{"formula": "Au3SBr", "sg": "R3m, No. 160", "xc": "r2SCAN+rVV10", "net moment per formula unit [μB]": 0.00}